Simulation summary

Calculations on KCo2O4H (P-3m1) with DFT (r2SCAN) yield a total spin moment of 0.00 μB per formula unit.
With r2SCAN+rVV10, we obtain for Ce4 Li2 N4 S3 (R3m) a total spin moment of 0.00 μB per formula unit.
Calculations on HfIrCo4 (F-43m) with hybrid DFT (HSE06) yield a total spin moment of 7.81 μB per formula unit.
With HSE06+D3, we obtain for C1 F1 K1 Li2 O3 (P6_322) a total spin moment of 0.00 μB per formula unit.
Calculations on Cd1 S2 Ta1 Tl2 (R3m) with r2SCAN+rVV10 yield a total spin moment of 0.00 μB per formula unit.
With rev-vdW-DF2, we obtain for Na3CuGeS4 (C2) a total spin moment of 0.00 μB per formula unit.
With DFT (r2SCAN), we obtain for Ir1 La1 Se3 (Pnma) a total spin moment of 0.00 μB per formula unit.
With r2SCAN+rVV10, we obtain for alpha-GaPO4 a total spin moment of 0.00 μB per formula unit.